Simulation summary

ZnZr₇ in P4/mmm was studied in r2SCAN, where its energy above hull equals 68 meV/atom, its cohesive energy equals 5.18 eV/atom, its states at Fermi level equals 1.10 per eV per atom, its unenhanced Sommerfeld coefficient equals 20.80 mJ/(mol K²) and its density equals 6.65 g/cm³.
LaRhGeO in P4/nmm was studied in r2SCAN, where its energy above hull equals 0.0 meV/atom, its cohesive energy equals 6.10 eV/atom, its states at Fermi level equals 0.26 per eV per atom, its unenhanced Sommerfeld coefficient equals 2.40 mJ/(mol K²) and its density equals 7.41 g/cm³.
MoO₄Sc in Pbcn was studied in r2SCAN+U, where its isochoric heat capacity (50 K) equals 10.8 J/(mol K), its isochoric heat capacity (100 K) equals 40.2 J/(mol K), its isochoric heat capacity (200 K) equals 87.6 J/(mol K), its isochoric heat capacity (298 K) equals 112.8 J/(mol K), its isochoric heat capacity (600 K) equals 138.6 J/(mol K) and its isochoric heat capacity (1000 K) equals 145.2 J/(mol K).
Within r2SCAN, Ag₅Zn₈ with 3 of 16 Zn atoms replaced by Sn (remark: it fails the test of stability) is found to have a volume change on forming from the elements of -0.792 %, a heat of formation of 0.0372 eV/atom and an energy above competing phases of 0.067 eV/atom.
GaZnZr in P6₃/mmc was studied in r2SCAN, where its energy above hull equals 0.0 meV/atom, its cohesive energy equals 3.89 eV/atom, its states at Fermi level equals 0.34 per eV per atom, its unenhanced Sommerfeld coefficient equals 2.43 mJ/(mol K²) and its density equals 7.34 g/cm³.
Within r2SCAN, Fe₁₇Ni₁₂ in I4̄3m is found to have an energy above hull of 78 meV/atom, a cohesive energy of 4.67 eV/atom, a states at Fermi level of 0.72 per eV per atom, an unenhanced Sommerfeld coefficient of 49.6 mJ/(mol K²) and a density of 8.23 g/cm³.
Within r2SCAN, Ca₂Ga₂Sr in C2/m is found to have an energy above hull of 68 meV/atom, a cohesive energy of 2.71 eV/atom, a states at Fermi level of 0.56 per eV per atom, an unenhanced Sommerfeld coefficient of 6.60 mJ/(mol K²) and a density of 3.18 g/cm³.
LiGdCl4 in I41/a was studied in r2SCAN, where its vibrational entropy (50 K) equals 24.0 J/(mol K), its vibrational entropy (100 K) equals 70.8 J/(mol K), its vibrational entropy (200 K) equals 148.2 J/(mol K), its vibrational entropy (298 K) equals 201.6 J/(mol K), its vibrational entropy (600 K) equals 302.4 J/(mol K) and its vibrational entropy (1000 K) equals 378.0 J/(mol K).
Within PBEsol+DMFT, L12 Ni₃Pt in Pm3̄m is found to have an electronic heat capacity coefficient γ of 38.684 mJ/(mol K²).
Ir₅Ru in Cmmm (+1% biaxial strain in the (001) plane) was studied in PBEsol+DMFT, where its electronic heat capacity coefficient γ equals 13.212 mJ/(mol K²).
Se₃Sr₄ in R3̄m was studied in a learned potential, harmonic, at constant volume, without any electrons' part, on a structure that the potential relaxed and DFT didn't, where its harmonic heat capacity at 298 K by a learned potential equals 170.1 J/(mol K).
Within PBEsol+DMFT, Al₂NdNi in Cmcm is found to have an electronic heat capacity coefficient γ of 6.376 mJ/(mol K²).